According to DFT-r2SCAN, Sc$_4$GaSnC$_2$ (space group P$\bar{6}$m2, hexagonal) has a unit cell volume (Z = 1) of 141.8 Å³.

At the DFT-r2SCAN level, InGa$_3$N$_4$ (space group I$\bar{4}$2m, tetragonal) shows a unit cell volume of 197.8 Å³ and a number of atoms in the cell of 16.